Hf2Rh2Au in No. 127 by DFT-r2SCAN => unit-cell volume (Z = 2) 176.1 Å³
Mg2Sc6N in No. 225 by DFT-r2SCAN => unit-cell volume (36 atoms) 762.6 Å³, volume per atom 21.18 Å³
ScGaHfO5 in No. 62 by DFT-r2SCAN => unit-cell volume (32 atoms) 360.6 Å³
Nb3TaMo4 in No. 123 by DFT-HSE06 => unit-cell volume 131.6 Å³, number of formula units Z 1, volume per atom 16.45 Å³
SnO2 in No. 154 by DFT-PBEsol => unit-cell volume (9 atoms) 148.1 Å³
C4H7I2NS2 in Cc by SevenNet-l3i5 (machine-learned potential) => unit-cell volume (64 atoms) 1218 Å³, volume per atom 19.02 Å³
GeAs2O7 in No. 176 by DFT-r2SCAN => unit-cell volume (Z = 2) 273.7 Å³
ZnSeO4 in No. 82 by DFT-r2SCAN => unit-cell volume 200.6 Å³, number of atoms in the cell 12, volume per atom 16.72 Å³
HfZrSnC in No. 187 by r2SCAN+SOC => unit-cell volume 141.4 Å³, number of formula units Z 2
Mn2FeCo in No. 123 by DFT-r2SCAN => unit-cell volume (4 atoms) 48.48 Å³, volume per atom 12.12 Å³
TaNbO4 in No. 65 by SevenNet-l3i5 (machine-learned potential) => unit-cell volume 146.2 Å³, number of formula units Z 2, volume per atom 12.18 Å³
KSb in P21/c by vdW-DF2 => unit-cell volume 656.2 Å³, number of formula units Z 8
Mg3SeS2 in Cc by DFT-r2SCAN => unit-cell volume (24 atoms) 571.9 Å³
KAu in No. 225 by r2SCAN+rVV10 => unit-cell volume 282.6 Å³, number of atoms in the cell 8, volume per atom 35.33 Å³
MgGaAl in F-43m by DFT-r2SCAN => unit-cell volume 237.5 Å³, number of formula units Z 4, volume per atom 19.79 Å³
Li2SrZn2Si2 in No. 166 by DFT-PBEsol => unit-cell volume (hexagonal axes) 383.2 Å³, number of atoms in the cell 21